DFT results

MACE-MPA-0 (machine-learned potential) run on SnS (space group P4/nmm) finished: cell volume (Z = 2) = 100.6 Å³
GGA-PBEsol run on NiSi2 (space group I4/mmm) finished: cell volume = 74.76 Å³, number of atoms in the cell = 6, volume per atom = 12.46 Å³
r²SCAN run on Ti4Mn2C5As (space group P63/mmc) finished: cell volume = 254.6 Å³, number of atoms in the cell = 24, volume per atom = 10.61 Å³
EAM (force field) run on Mg (space group R-3m) finished: cell volume (hexagonal axes, 9 atoms) = 204.7 Å³
PET-MAD-S 1.6+D3(BJ) (machine-learned potential) run on KInBr3 (space group R3) finished: cell volume (hexagonal axes) = 1045 Å³, number of atoms in the cell = 30
GGA-PBEsol run on CdZn2S3 (space group P3m1) finished: cell volume (Z = 1) = 126.0 Å³
r²SCAN run on AuGeAs (space group C2) finished: cell volume = 262.0 Å³, number of formula units Z = 4, volume per atom = 21.83 Å³
r2SCAN+D3(BJ)-ATM run on Ca4Cd4SiGe3 (space group I4mm) finished: cell volume = 556.9 Å³, number of atoms in the cell = 24, volume per atom = 23.20 Å³
r²SCAN run on Sc2NiSi (space group Amm2) finished: cell volume = 139.6 Å³, number of formula units Z = 2
PBE+U run on Eu3Pd4Ge4 (space group I-43m) finished: cell volume (Z = 2) = 487.5 Å³
MACE-MPA-0 (machine-learned potential) run on CSi3 (space group P3m1) finished: cell volume = 117.2 Å³, number of formula units Z = 2
r2SCAN+rVV10 run on KCd2Cl5 (space group Cmcm) finished: cell volume = 822.4 Å³, number of atoms in the cell = 32
r2SCAN+rVV10 run on Tl3BS3 (space group P21/m) finished: cell volume = 345.7 Å³, number of formula units Z = 2, volume per atom = 24.69 Å³
r²SCAN run on CaNiAs2 (space group I-4m2) finished: cell volume = 154.6 Å³, number of formula units Z = 2
GGA-PBE run on Sc8P3I3 (space group C2/m) finished: cell volume (Z = 2) = 666.1 Å³, volume per atom = 23.79 Å³
PBEsol+D3(BJ) run on InGaAl2N4 (space group P-42m) finished: cell volume = 94.06 Å³, number of atoms in the cell = 8
r²SCAN run on KInW2O8 (space group P-3m1) finished: cell volume (12 atoms) = 213.6 Å³
MACE-MPA-0 (machine-learned potential) run on BaCu2O2 (space group I41/amd) finished: cell volume (Z = 4) = 337.6 Å³
GGA-PBEsol run on MgZn7O8 (space group Amm2) finished: cell volume = 376.9 Å³, number of formula units Z = 2
r²SCAN run on AuAl (space group P213) finished: cell volume (Z = 4) = 132.3 Å³
r²SCAN run on Ag2HgGeO4 (space group Fmm2) finished: cell volume (32 atoms) = 486.7 Å³, volume per atom = 15.21 Å³
r2SCAN+rVV10 run on Ga3PTe3 (space group Pc) finished: cell volume = 380.8 Å³, number of atoms in the cell = 14
HSE12s run on Ta6V2Au (space group Immm) finished: cell volume (Z = 2) = 304.6 Å³
r²SCAN run on Ac3Au2Si2 (space group Imm2) finished: cell volume (14 atoms) = 394.5 Å³, volume per atom = 28.18 Å³
r²SCAN run on PdAg (space group R-3m) finished: cell volume (hexagonal axes, Z = 6) = 191.6 Å³
GGA-PBEsol run on ZrRuN2 (space group R-3m) finished: cell volume (hexagonal axes, 12 atoms) = 124.0 Å³
optB88-vdW run on monoclinic Cu2GeS3 finished: cell volume (24 atoms) = 460.9 Å³
GGA-PBEsol run on Ga3AlBSb5 (space group Imm2) finished: cell volume (Z = 2) = 528.1 Å³
GGA-PBE run on NaMn2F6 (space group P42/mnm) finished: cell volume = 236.3 Å³, number of formula units Z = 2
GGA-PBE run on InP (space group P63/mmc) finished: cell volume = 86.46 Å³, number of formula units Z = 2
TM run on fluorite CeO2 finished: cell volume = 160.2 Å³, number of atoms in the cell = 12
PET-OMat-S (machine-learned potential) run on CdCo2O3 (space group P3m1) (remark: not the ground state) finished: cell volume = 82.34 Å³, number of atoms in the cell = 6